tantalum tungsten nitride (Ta<sub>5</sub>WN<sub>6</sub>) (Pmm2) | r2SCAN meta-GGA | volume of the conventional unit cell (Z = 1) 128.5 Å³
intermetallic Ti<sub>4</sub>Mo<sub>3</sub> (I4/mmm) | r2SCAN meta-GGA | volume of the conventional unit cell (14 atoms) 228.2 Å³
CsTlSe (P4/nmm) | DFT-LDA | volume of the conventional unit cell (Z = 2) 209.0 Å³
In<sub>4</sub>NSb<sub>3</sub> (Pmm2) | HSE06 hybrid DFT | volume of the conventional unit cell (8 atoms) 231.3 Å³
GaAl<sub>2</sub>GeSiAs<sub>3</sub> (R3m) | r2SCAN meta-GGA | volume of the conventional unit cell (hexagonal axes) 541.0 Å³ | number of atoms in the cell 24
FeOCl (Pca2<sub>1</sub>) | r2SCAN+U | volume of the conventional unit cell 256.3 Å³ | number of atoms in the cell 12
nickel bismuth antimonide (Ni<sub>3</sub>Bi<sub>2</sub>Sb<sub>2</sub>) (P-3m1) | r2SCAN meta-GGA | volume of the conventional unit cell (Z = 1) 143.8 Å³
hexagonal BaTiS<sub>3</sub> (P6<sub>3</sub>/mmc) | DFT (PBEsol) | volume of the conventional unit cell (10 atoms) 219.8 Å³
Sb2Te3 (R-3m) | PBE+D3(BJ) | volume of the conventional unit cell (hexagonal axes, Z = 3) 472.4 Å³
intermetallic Mo<sub>3</sub>Rh (Pm-3n) | MS-B86bl | volume of the conventional unit cell (Z = 2) 121.4 Å³
intermetallic CrFe<sub>2</sub> (P-3m1) | MEAM (force field) | volume of the conventional unit cell (3 atoms) 35.44 Å³
scandium gallium zinc oxide (ScGaZnO<sub>4</sub>) (R3m) | DFT-LDA | volume of the conventional unit cell (hexagonal axes, 21 atoms) 230.8 Å³
intermetallic WInAl<sub>2</sub> (I4/mmm) | DFT (PBEsol) | volume of the conventional unit cell 132.2 Å³ | number of atoms in the cell 8
Li<sub>2</sub>Au<sub>2</sub>SeS (C2/m) | DFT (PBEsol) | volume of the conventional unit cell 561.0 Å³ | number of formula units Z 4 | volume per atom 23.37 Å³
InGa6Al (Amm2) | r2SCAN meta-GGA | volume of the conventional unit cell (16 atoms) 304.3 Å³ | volume per atom 19.02 Å³
NbMo3CN3 (P3m1) | SevenNet-0 (machine-learned potential) | volume of the conventional unit cell (Z = 1) 85.50 Å³
Rh5Au (P4/mmm) | HSE06 hybrid DFT | volume of the conventional unit cell 85.09 Å³ | number of atoms in the cell 6 | volume per atom 14.18 Å³
Zr<sub>2</sub>TiGeO<sub>8</sub> (I-42m) | r2SCAN meta-GGA | volume of the conventional unit cell 249.8 Å³ | number of formula units Z 2
CsClF<sub>6</sub> (R-3) | PBEsol+D3(BJ) | volume of the conventional unit cell (hexagonal axes) 395.5 Å³ | number of atoms in the cell 24 | volume per atom 16.48 Å³
Pb<sub>2</sub>SSe (C2/m) | PET-OMat-S (machine-learned potential) | volume of the conventional unit cell 456.4 Å³ | number of formula units Z 4
lithium strontium selenide (Li<sub>2</sub>SrSe<sub>2</sub>) (P-3m1) | WC | volume of the conventional unit cell (Z = 1) 114.6 Å³
indium gallium aluminum arsenide (InGa<sub>2</sub>Al<sub>3</sub>As<sub>6</sub>) (P3m1) | DFT-LDA | volume of the conventional unit cell (12 atoms) 277.7 Å³
Cs<sub>2</sub>InYBrCl<sub>5</sub> (I4mm) | DFT (PBE) | volume of the conventional unit cell (20 atoms) 774.7 Å³ | volume per atom 38.73 Å³
intermetallic Re<sub>2</sub>Al (I4/mmm) | MS0 | volume of the conventional unit cell (Z = 2) 84.02 Å³
ZnO (F-43m) | r2SCAN+rVV10 | volume of the conventional unit cell (8 atoms) 93.52 Å³
Li2MgTi3O8 (R-3m) | r2SCAN meta-GGA | volume of the conventional unit cell (hexagonal axes) 441.4 Å³ | number of formula units Z 3 | volume per atom 10.51 Å³
indium antimonide (In<sub>5</sub>Sb) (Amm2) | r2SCAN meta-GGA | volume of the conventional unit cell 329.3 Å³ | number of atoms in the cell 12
Mn2Ge3O8 (C2/m) | r2SCAN+U | volume of the conventional unit cell 279.0 Å³ | number of atoms in the cell 26
RuAsSe (P21/c) | HSE06 hybrid DFT | volume of the conventional unit cell 207.2 Å³ | number of atoms in the cell 12 | volume per atom 17.27 Å³
yttrium nickel silicide (YNiSi) (P-6m2) | r2SCAN meta-GGA | volume of the conventional unit cell 54.57 Å³ | number of atoms in the cell 3 | volume per atom 18.19 Å³
wurtzite CdTe (P63mc) | MACE-MPA-0 (machine-learned potential) | volume of the conventional unit cell 147.4 Å³ | number of formula units Z 2 | volume per atom 36.86 Å³
LaC3O6H3 (R3m) | PET-OMat-S (machine-learned potential) | volume of the conventional unit cell (hexagonal axes, 39 atoms) 428.3 Å³ | volume per atom 10.98 Å³